Within DFT (LDA), sodium hexafluoroantimonate [R-3, #148] is found to have an average electron effective mass of 0.87 m_0.
CaZnAsI [R-3m, #166] was studied in rev-vdW-DF2, where its average electron effective mass equals 0.12 m_0.
Rb2K2P3 [Cmcm, #63] was studied in r2SCAN+rVV10, where its average electron effective mass equals 0.81 m_0.
silver perrhenate [I41cd, #110] was studied in DFT-HSE06 (remark: doubtful: it relaxed to a cell whose proportions differ from the given one's by over 8%), where its average electron effective mass equals 2.38 m_0.
Within r2SCAN+rVV10, BaGa2Te2Se2 [Cccm] is found to have an average electron effective mass of 0.34 m_0.
Within DFT-r2SCAN, BaLa2CuO5 [I4/mcm] is found to have an average electron effective mass of 15.00 m_0.
Within r2SCAN+U, SrUCl6 [R-3, #148] is found to have an average electron effective mass of 41.00 m_0.
Within r2SCAN+U, AgV(SO4)2 [R-3, #148] is found to have an average electron effective mass of 12.00 m_0.
Rb2ScPuTe4 [P2/m, #10] was studied in r2SCAN+rVV10, where its average electron effective mass equals 9.70 m_0.
copper(II) fluoride [Pbcn, #60] was studied in DFT-r2SCAN, where its average electron effective mass equals 4.80 m_0.
Cs2NbO3F [I4mm, #107] was studied in DFT-r2SCAN (remark: doubtful), where its average electron effective mass equals 0.47 m_0.
AgCuAl2Te4 [I-4] was studied in r2SCAN+rVV10, where its average electron effective mass equals 0.16 m_0.
Cs2Se4S [P-1, #2] was studied in r2SCAN+rVV10, where its average electron effective mass equals 0.59 m_0.
Within DFT-r2SCAN, Na3Y3NpS8 [R-3m, #166] is found to have an average electron effective mass of 4.30 m_0.
Within DFT-r2SCAN, Pt(PO4)(OH) [P-1, #2] is found to have an average electron effective mass of 2.10 m_0.
Within DFT-r2SCAN, AgPtIO6 [P-31c] is found to have an average electron effective mass of 0.65 m_0.
Within r2SCAN+rVV10, Tl3YI6 [C2] is found to have an average electron effective mass of 0.64 m_0.
Within DFT (LDA), Na2MgZrSeS3 [Pm, #6] is found to have an average electron effective mass of 0.45 m_0.
When SiC (phase not stated) is measured, the electron mass is 0.6 m_e. Within GFN1-xTB (tight binding), 8H-silicon carbide [P63mc, #186] is found to have an average electron effective mass of 0.54 m_0.
Within r2SCAN+rVV10, CsNaPtP2 [Cmcm] is found to have an average electron effective mass of 0.21 m_0.
Within r2SCAN+D3(BJ), a sheet of Al3B5N5P3 [Cm] (2 layers) is found to have an average electron effective mass of 0.62 m_0.
Within DFT-r2SCAN, Sr6PN2F3 [C2/m, #12] is found to have an average electron effective mass of 0.40 m_0.
sodium hexafluoroaluminate [I4/mmm, #139] was studied in DFT (LDA), where its average electron effective mass equals 0.59 m_0.
Tl2ZnS2 [Ibam] was studied in DFT-PBEsol, where its average electron effective mass equals 0.32 m_0.